* chalcopyrite CuInS2 (I-42d): LDA cell volume 324.7 Å³, number of atoms in the cell 16
* Cd4SSe2Te (I-4): r²SCAN volume of the conventional unit cell 470.5 Å³, number of atoms in the cell 16, volume per atom 29.41 Å³
* As2S3 (Pmn21): r2SCAN+rVV10 unit cell volume (10 atoms) 262.6 Å³
* SnMg3 (P63/mmc): r²SCAN conventional cell volume (8 atoms) 177.4 Å³
* beta-AuSe: r2SCAN+rVV10 unit cell volume 183.2 Å³, number of atoms in the cell 8
* trirutile VTa2O6: r2SCAN+U unit cell volume 209.0 Å³, number of formula units Z 2, volume per atom 11.61 Å³
* Ag7Cu (P4/mmm): r²SCAN unit cell volume 132.6 Å³, number of atoms in the cell 8
* Mo8Sc7FeBa16O48 (Fmmm): r2SCAN+U unit cell volume (Z = 4) 4400 Å³
* In8AuAg3 (I4122): PET-MAD-S 1.6 (machine-learned potential) unit cell volume 1081 Å³, number of atoms in the cell 48
* Pb (Fm-3m): r2SCAN+rVV10 cell volume V 122.2 Å³, number of atoms in the cell 4
* wurtzite AlN (P63mc): MACE-MPA-0 (machine-learned potential) conventional cell volume (4 atoms) 42.71 Å³
* PtRu2 (P-3m1): rev-vdW-DF2 unit cell volume 42.54 Å³, number of atoms in the cell 3
* beta-CuAgPO4: r²SCAN unit cell volume (56 atoms) 675.9 Å³
* Nb2PbSrO6 (P4/mmm): optB86b-vdW volume of the conventional unit cell (10 atoms) 132.7 Å³
* AlCsSi (P-6m2): GGA-PBEsol cell volume V (Z = 1) 94.61 Å³
* Rb2TiBrCl5 (I4mm): r²SCAN unit cell volume (Z = 2) 514.3 Å³
* Ti2LaKO6 (P4/mmm): GGA-PBE volume of the conventional unit cell 121.8 Å³, number of formula units Z 1
* TiZr2HfN4 (C2/m): PET-MAD-S 1.6 (machine-learned potential) volume of the conventional unit cell 182.7 Å³, number of atoms in the cell 16, volume per atom 11.42 Å³
* AlIn4PSb4 (I-4m2): PET-OMat-S (machine-learned potential) unit cell volume (20 atoms) 661.4 Å³
* srebrodolskite (Fe2Ca2O5): r2SCAN+U unit cell volume 447.8 Å³, number of atoms in the cell 36
* InSc2Te (P63/mmc): SG4 cell volume (Z = 2) 195.6 Å³
* Ru2Th (Fd-3m): LDA volume of the unit cell (24 atoms) 425.3 Å³
* Al4Ir5RuMo2 (I4/mmm): r²SCAN cell volume V (24 atoms) 331.1 Å³
* Cu3Zn (P-6m2): optB86b-vdW conventional cell volume (4 atoms) 48.90 Å³
* OsAl6Lu17O36 (P1): r²SCAN unit cell volume (Z = 1) 735.0 Å³
* AgAsO3 (C2/m): r2SCAN-L volume of the conventional unit cell 248.1 Å³, number of atoms in the cell 20
* Al4TeSeS2 (P3m1): PBE+D3 unit-cell volume (8 atoms) 199.6 Å³
* AlPS2Se2 (P1): PET-OMat-S (machine-learned potential) unit cell volume (Z = 1) 155.2 Å³, volume per atom 25.86 Å³
* InV2 (I4/mmm): r²SCAN cell volume V (Z = 2) 95.25 Å³
* InAu2 (P63/mmc): PET-OMat-S (machine-learned potential) unit cell volume 118.7 Å³, number of atoms in the cell 6
* Bi2Te2ClI (P3m1): optB88-vdW unit cell volume 219.1 Å³, number of atoms in the cell 6
* Sr6Te4SSe (C2/m): r2SCAN+D3(BJ)-ATM cell volume V 822.4 Å³, number of atoms in the cell 24, volume per atom 34.27 Å³